MACE-MPA-0 (machine-learned potential) run on tetragonal Ti-Rh-In compound TiRh3In2 [P4/mmm, No. 123] finished: unit-cell volume (6 atoms) = 98.22 Å³
PBEsol+U run on tetragonal TaSrNO2 [I4cm, No. 108] finished: unit-cell volume = 259.4 Å³, number of atoms in the cell = 20, volume per atom = 12.97 Å³
rev-vdW-DF2 run on hexagonal InSc3 finished: unit-cell volume = 180.9 Å³, number of atoms in the cell = 8, volume per atom = 22.61 Å³
DFT-PBEsol run on orthorhombic Zr-Rh-Cu compound Zr4RhCu [Cmmm, No. 65] finished: unit-cell volume = 224.6 Å³, number of atoms in the cell = 12
MACE-MPA-0 (machine-learned potential) run on tetragonal Ba2InTaO6 (barium indium tantalum oxide) [P4/mmm, No. 123] finished: unit-cell volume = 149.3 Å³, number of atoms in the cell = 10
DFT-r2SCAN run on orthorhombic Co-Ni compound CoNi [Pmma, No. 51] finished: unit-cell volume (4 atoms) = 42.52 Å³
r2SCAN+rVV10 run on monoclinic K2BiBr6 (potassium bismuth bromide) [P21/c, No. 14] finished: unit-cell volume = 599.4 Å³, number of atoms in the cell = 18, volume per atom = 33.30 Å³
DFT-PBE run on tetragonal LaLuAl2O6 (lanthanum lutetium aluminum oxide) [I-42m, No. 121] finished: unit-cell volume = 213.3 Å³, number of atoms in the cell = 20
DFT-r2SCAN run on triclinic Al4RbK3As4O2 [P1, No. 1] finished: unit-cell volume = 321.1 Å³, number of atoms in the cell = 14, volume per atom = 22.93 Å³
mBEEF run on cubic TiSiO4 [F-43m, No. 216] finished: unit-cell volume = 483.9 Å³, number of atoms in the cell = 24
DFT-r2SCAN run on orthorhombic Lu-Os-Pd compound LuOsPd [Imma, No. 74] finished: unit-cell volume = 211.8 Å³, number of formula units Z = 4
r2SCAN+rVV10 run on triclinic SnRbSeS2 [P-1, No. 2] finished: unit-cell volume = 288.9 Å³, number of formula units Z = 2